Calculated properties

We ran vdW-DF3-opt2 on BN (space group F-43m) and found that its unit cell volume is 47.38 Å³ and its number of formula units Z is 4.

We ran r²SCAN+rVV10 on monoclinic CuSc2O3(TeO3) (space group Pc, No. 7) and found that its unit cell volume (20 atoms) is 249.4 Å³.

When triclinic Ca12Mg5AuIr6O36 (space group P-1, No. 2) is calculated with r2SCAN meta-GGA, the unit cell volume is 692.4 Å³ and the number of formula units Z is 1.

When hexagonal LaAuO2 (space group P-6m2, No. 187) is calculated with GGA-PBE, the unit cell volume is 74.90 Å³ and the number of formula units Z is 1.

We ran DFT-LDA on orthorhombic Fe2PtNi (space group Pmmm, No. 47) and found that its unit cell volume is 47.13 Å³, its number of formula units Z is 1 and its volume per atom is 11.78 Å³.

When rhombohedral Be3CdS3Se (space group R3m, No. 160) is calculated with PET-MAD-S 1.6+D3(BJ) (machine-learned potential), the unit cell volume (hexagonal axes, Z = 3) is 410.1 Å³.

When trigonal W2Se3Te (space group P-3m1, No. 164) is calculated with PBE+D3(BJ), the unit cell volume (12 atoms) is 250.7 Å³ and the volume per atom is 20.89 Å³.

When tetragonal Rb2VF5 (space group P4/mmm, No. 123) is calculated with r2SCAN meta-GGA, the unit cell volume is 153.1 Å³ and the number of atoms in the cell is 8.

When trigonal Zn4SSe3 (space group P3m1, No. 156) is calculated with DFT-LDA, the unit cell volume is 168.2 Å³ and the number of formula units Z is 1.

When Cd2Zn3S4Se (space group I-4m2) is calculated with r²SCAN+D4, the unit cell volume (20 atoms) is 441.6 Å³.

When HfRhIn5 (space group P4/mmm) is calculated with DFT-LDA, the unit cell volume (Z = 1) is 142.9 Å³ and the volume per atom is 20.42 Å³.

When tetragonal K2NbBr2I4 (space group I4/mmm, No. 139) is calculated with GGA-PBEsol, the unit cell volume is 646.2 Å³ and the number of formula units Z is 2.

When orthorhombic NiCuAl (space group Imma, No. 74) is calculated with MACE-MPA-0 (machine-learned potential), the unit cell volume is 152.6 Å³ and the number of atoms in the cell is 12.

When orthorhombic TiMoCSn (space group Pmm2, No. 25) is calculated with GGA-PBEsol, the unit cell volume is 69.07 Å³ and the number of atoms in the cell is 4.

We ran r2SCAN meta-GGA on triclinic Ba2CaB2Se2S4 (space group P-1, No. 2) and found that its unit cell volume is 279.4 Å³ and its number of atoms in the cell is 11.

We ran optB86b-vdW on monoclinic BiGaO3 (space group Cm, No. 8) and found that its unit cell volume (10 atoms) is 131.5 Å³.

When CaLiBi (space group P63/mmc) is calculated with SevenNet-0 (machine-learned potential), the unit cell volume (Z = 2) is 159.1 Å³.

When monoclinic Hf3Pt2Se10 (space group C2/m, No. 12) is calculated with r²SCAN+D3(BJ), the unit cell volume (Z = 2) is 723.7 Å³.

We ran PW91 on rhombohedral HgPtAs2 (space group R3m, No. 160) and found that its unit cell volume (hexagonal axes) is 306.7 Å³, its number of atoms in the cell is 12 and its volume per atom is 25.56 Å³.

We ran r²SCAN+SOC on tetragonal LaRhPdP2 (space group P4/nmm, No. 129) and found that its unit cell volume (Z = 2) is 174.7 Å³.

We ran SevenNet-l3i5 (machine-learned potential) on WC-type MoP and found that its unit cell volume (Z = 1) is 29.20 Å³.

When SiP2O7 (space group P21/c) is calculated with MACE-MPA-0+D3(BJ) (machine-learned potential), the unit cell volume (20 atoms) is 191.5 Å³.

We ran SevenNet-0 (machine-learned potential) on SrSbS2I (space group P21/m) and found that its unit cell volume is 352.3 Å³, its number of formula units Z is 2 and its volume per atom is 35.23 Å³.

We ran DFT-LDA on tetragonal AgHg2BSe4 (space group I-4, No. 82) and found that its unit cell volume is 367.5 Å³, its number of formula units Z is 2 and its volume per atom is 22.97 Å³.